Compound	Symmetry	Theory	Result
Ti3Cu2In3	P-62m	r2SCAN+rVV10	unit cell volume (8 atoms) 136.4 Å³
Zr5Pb2B8	R-3m	r2SCAN	cell volume V (hexagonal axes) 605.7 Å³; number of atoms in the cell 45
LiO2	Fm-3m	HSE06	cell volume (12 atoms) 93.48 Å³
anatase-type zirconia	-	r2SCAN	unit cell volume (Z = 4) 172.1 Å³
LiAg3Cl2Br2	P4mm	PBE	conventional cell volume (Z = 1) 183.6 Å³; volume per atom 22.95 Å³
BaHfN2	P4/nmm	HSE06	unit cell volume 141.8 Å³; number of atoms in the cell 8; volume per atom 17.72 Å³
In2AlGaNSb3	Pmm2	PBEsol	volume of the unit cell 207.3 Å³; number of formula units Z 1; volume per atom 25.92 Å³
YScAlN3	Cm	MACE-MPA-0 (machine-learned potential)	cell volume (Z = 4) 288.9 Å³; volume per atom 12.04 Å³
SnSiSSe3	P3m1	rVV10	conventional cell volume 142.8 Å³; number of formula units Z 1
Na2TaNbO6	R3	PBEsol	unit cell volume (hexagonal axes) 356.5 Å³; number of formula units Z 3
Hf4Mn7Bi4	P-3m1	r2SCAN	cell volume V 311.8 Å³; number of formula units Z 1
HgCdGeS4	Pc	HSE06+D3	unit cell volume 317.5 Å³; number of atoms in the cell 14
WSTe	Cm	optPBE-vdW	volume of the conventional unit cell (Z = 4) 273.5 Å³; volume per atom 22.79 Å³
Ta3AuN	Cmcm	r2SCAN	volume of the conventional unit cell (20 atoms) 300.8 Å³
FeNiCl4	Cmmm	PBEsol	volume of the conventional unit cell (12 atoms) 218.3 Å³
Zn5CdGeO8	Immm	PBEsol+D3(BJ)	unit cell volume (Z = 2) 316.4 Å³; volume per atom 10.55 Å³
SbHCO	Pmn21	r2SCAN	cell volume (8 atoms) 98.16 Å³; volume per atom 12.27 Å³
Rb2VNbO6	Fm-3m	PBEsol	unit cell volume (Z = 4) 486.7 Å³
protactinium nitride (PaN)	P63/mmc	revTPSS	unit cell volume 60.38 Å³; number of atoms in the cell 4
K2GeSeS2	C2/m	r2SCAN+rVV10	unit-cell volume 682.8 Å³; number of atoms in the cell 24; volume per atom 28.45 Å³
Cs2Pb2Br3Cl3	Cm	HSE06	conventional cell volume (20 atoms) 750.4 Å³
Mg4PtZn3	P4/mmm	r2SCAN	unit-cell volume 134.8 Å³; number of atoms in the cell 8
CoRu2Ga3Ge2	P-1	r2SCAN	volume of the conventional unit cell (Z = 2) 231.8 Å³
MgMnF5	C2/c	r2SCAN+rVV10	unit cell volume 333.8 Å³; number of formula units Z 4